Simulation summary

At the r²SCAN level, CrTi₄C₅(101̄1) surface (R3̄m) (terminated by half a layer of Ti, with half a layer of C, Ti, C, half a layer of Ti and C beneath) shows a change in distance of the outermost Ti atoms from the slab midplane on relaxation of -0.12 Å.
According to r²SCAN, Al₂ZnBa (R3̄m) has an absolute value of the nuclear quadrupole coupling constant of zinc of 11.7 MHz, a frequency of the uppermost Zn NQR line of 3.50 MHz, an electric field gradient Vzz at Al of 0.05 ×10²¹ V/m², an Al quadrupolar asymmetry parameter ηQ of 0.00, an absolute value of the nuclear quadrupole coupling constant of aluminum of 0.165 MHz and a frequency of the uppermost Al NQR line of 0.049 MHz.
At the r²SCAN level, Pt₂DySi₂ (P4/nmm) shows a wavelength of the reflectance dip of 460 nm and a reflectivity at the bottom of the spectral dip of 35 %.
According to GGA-PBEsol, PbB₂HfS₆ (R3̄) has a lowest q = 0 optical phonon frequency ν_opt (minus sign if imaginary) of 33.23 1/cm, a mean electronic dielectric constant ε∞ of 8.934 and a static refractive index n(0) averaged over directions of 2.989.
At the SevenNet-0 (machine-learned potential) level, SrCO3 (R3m) shows a lowest q = 0 optical phonon frequency ν_opt (minus sign if imaginary) of 92.52 1/cm.
At the r²SCAN with HSE06 band edges level, a vacancy on the Te sublattice in GaCuTeS (Cc) (Δμ at the growth limit of lowest defect ΔHf) (remark: further charges may be stable) shows a formation energy E_f of the defect with charge +2 for a Fermi level at the top of the valence band of 1.32 eV, a formation energy E_f of the defect with charge +1 for a Fermi level at the top of the valence band of 2.17 eV, a formation energy E_f of the defect with charge 0 for a Fermi level at the top of the valence band of 1.81 eV, a formation energy E_f of the defect with charge -1 for a Fermi level at the top of the valence band of 3.02 eV, a formation energy E_f of the defect with charge -2 for a Fermi level at the top of the valence band of 4.06 eV and a formation energy E_f of the defect with charge -3 for a Fermi level at the top of the valence band of 6.24 eV.
At the r²SCAN + SOC level, electrons in ordered ZnSnSb₀.₅P₁.₅ (C2) (remark: The undoped crystal's own electrons and holes change the coefficient by 10 μV/K or more up to 10¹⁸ per cm³ at 900 K, and the second set's often at heavier doping and lower temperature too. Those values hang on the gap, and on giving electrons and holes the same relaxation time. r2SCAN usually makes a gap too narrow. HSE06 gives these bands a gap of 1.00 eV) shows a (PF/τ)_max (300 K, abs(S) ≥ 100 μV/K) of 3.1 ×10¹⁰ W/(m K² s) and a (PF/τ)_max (600 K, abs(S) ≥ 100 μV/K) of 30 ×10¹⁰ W/(m K² s).
At the r²SCAN level, Al₄Pt₄Th₃ (Immm) shows an electric field gradient Vzz at Al of 1.54 ×10²¹ V/m², an Al quadrupolar asymmetry parameter ηQ of 0.37, an absolute value of the nuclear quadrupole coupling constant of aluminum of 5.47 MHz and a frequency of the uppermost Al NQR line of 1.60 MHz.
According to r²SCAN, AsNO (Cc) (with the lattice vectors of PNO) has a ⟨dNN⟩ of 1.728 Å and a mean distance between the arsenic site and the 4 closest atoms of 1.738 Å.
At the HSE level, Tl3Ac2PuS6 (C2/m) shows a calculated direct gap Eg^dir of 2.97 eV.
At the HSE06 + SOC level, electrons in InP₄N₇ (Pmn2₁) shows a peak relaxation-time-normalized power factor at 300 K of 20 ×10¹⁰ W/(m K² s), a peak relaxation-time-normalized power factor at 600 K of 41 ×10¹⁰ W/(m K² s) and a peak relaxation-time-normalized power factor at 900 K of 51 ×10¹⁰ W/(m K² s).
According to r²SCAN, Sc₄SbS₃ (Cmmm) has a formation energy of -1.8 eV/atom.
According to HSE, Sc₂SeSBr₂ (Pmm2) has a calculated band-gap energy of 2.5 eV.
According to r²SCAN, a dilute La-on-Mn substitution in rocksalt MnN (Fm3̄m) has a solution energy referenced to the solute chemical potential at saturation of 3.26 eV and a solute-induced volume change of 20.3 Å³ per solute atom.
At the r²SCAN with HSE06 band edges level, Na on Sr's site in Li2SrGeS4 (I-42m) shows a transition level ε(0/1-) measured from the VBM of 0.41 eV and a transition level ε(0/1-) measured down from the CBM of 2.83 eV.
According to r²SCAN, Al₄AuNi₅ (P4/mmm) has an interband imaginary permittivity ε″ at 0.5 eV of 27, an interband imaginary permittivity ε″ at 0.75 eV of 21, an interband imaginary permittivity ε″ at 1 eV of 27, an interband imaginary permittivity ε″ at 1.25 eV of 22, an interband imaginary permittivity ε″ at 1.5 eV of 15 and an interband imaginary permittivity ε″ at 2 eV of 10.